Q: What does DFT-r2SCAN give for the Y6Zn23 (1 1 1) surface [Fm-3m, No. 225] (Zn termination above 3 Zn)?
A: The E_vac − E_F is 4.18 eV.

Task: estimate the DFT-r2SCAN result for the (100) surface of MgMnGe [P4/nmm] (ending in MgMnGe over MgMnGe).
Answer: E_vac − E_F 3.99 eV